Calculated properties

Crystal & Symmetry & System & Functional & V/N [Å3/atom] \\
\hline
Ce3Sb2N2 & No. 12 & - & r²SCAN & 23.2 \\
MnY2Mg3 & No. 123 & - & GGA-PBEsol & 23.3 \\
Mn6SiGeC2 & No. 121 & biaxially strained by +2% in the (001) plane & r²SCAN+rVV10 & 11.7 \\
Sn3SeTe2 & No. 139 & +0.5% [001] uniaxial strain & PET-MAD-S 1.6 (machine-learned potential) & 31.0 \\